compound; symmetry; functional; result
MgTbCo; Pnma; GGA-PBE; "volume of the unit cell (Z = 4) 237.0 Å³; volume per atom 19.75 Å³"
TlSe-type InGaTe2; I4/mcm; B3PW91; "unit-cell volume 500.7 Å³; number of formula units Z 4"
MgZnPt2O6; R3; vdW-DF3-opt1; unit cell volume (hexagonal axes, 30 atoms) 317.9 Å³
BiSbS2I2; Pmn2_1; DFT-LDA; "cell volume 336.3 Å³; number of formula units Z 2"
HfZr2Ti2N5; R3m; GGA-PBEsol; "volume of the unit cell (hexagonal axes, 30 atoms) 322.0 Å³; volume per atom 10.73 Å³"
AuZn2Pb; P4/mmm; r2SCAN meta-GGA; "conventional cell volume (Z = 1) 79.33 Å³; volume per atom 19.83 Å³"
LiAl(CO3)2; R-3; r2SCAN+rVV10; unit cell volume (hexagonal axes, 30 atoms) 255.3 Å³
Mg3RuAu2; P4/mmm; PET-OMat-S (machine-learned potential); volume of the unit cell (6 atoms) 101.9 Å³
Al3NiPt; P3m1; r2SCAN meta-GGA; "unit-cell volume (Z = 1) 73.93 Å³; volume per atom 14.79 Å³"
SnSSe; P-3m1; DFT-LDA; cell volume V (Z = 2) 139.2 Å³
Hg3TiTcO3F7; Pc; r2SCAN meta-GGA; "unit-cell volume 512.1 Å³; number of formula units Z 2; volume per atom 17.07 Å³"
Ti5Ga2C3; R-3m; r2SCAN meta-GGA; "unit cell volume (hexagonal axes) 388.2 Å³; number of atoms in the cell 30"